Calculated properties

According to DFT (r2SCAN), BiCuOS in C2221 has an electrons per atom (filled shells, O 2p) of 4.9, a band centre from the valence band top (filled shells, O 2p) of -4.16 eV, an electrons per atom (filled shells, S 3p) of 4.9 and a band centre from the valence band top (filled shells, S 3p) of -2.84 eV.